DFT results

Formula & Symmetry & System & Functional & Result \\
\hline
MgMoF6 & C2/m & sheet, 2 layers & CHGNet 0.3.0+D3(BJ) (machine-learned potential) & cleavage energy 0.23 J/m2 \\
InAlTeO6 & P-31c & electrons & r2SCAN+SOC & Seebeck coefficient at 900 K (doping 1e+18 per cm³) -486 μV/K; Seebeck coefficient at 900 K (doping 1e+19 per cm³) -291 μV/K; Seebeck coefficient at 900 K (doping 1e+20 per cm³) -120 μV/K \\